First-principles data

Compound & Space group & Theory & Unit cell volume (hexagonal axes, 42 atoms) [Å³] \\
\hline
In$_{2}$Ga$_{5}$PSb$_{6}$ & R3m & r²SCAN & 1234 \\